Simulation summary

At the r²SCAN+U level, Ba2LaCu3O6 [P4/mmm] shows a magnetic moment of 0.0 μB per atom.